Simulation summary

We ran r²SCAN on LaP2 (lanthanum diphosphide) (space group Cc, no. 9) and found that its average electron effective mass is 0.64 m₀.

When GdYZn2As2O2 (space group P4mm) is calculated with r²SCAN, the average electron effective mass is 0.41 m₀.